Calculated properties

Formula & Symmetry & Method & Result \\
\hline
BaZnO4 & #122 & DFT-r2SCAN & unit cell volume 385.0 Å³; number of atoms in the cell 24 \\
titanium tin platinum sulfide (TiSnPtS6) & #146 & rVV10 & unit cell volume (hexagonal axes) 577.0 Å³; number of atoms in the cell 27 \\